Simulation summary

* Zr2As (space group Pnma): r2SCAN meta-GGA avg. Bader vol. (Zr) 17.7 Å3, avg. Bader vol. (As) 24.4 Å3
* LuRu (space group Pm3̄m), (211)-oriented surface: r2SCAN meta-GGA work function φ 3.58 eV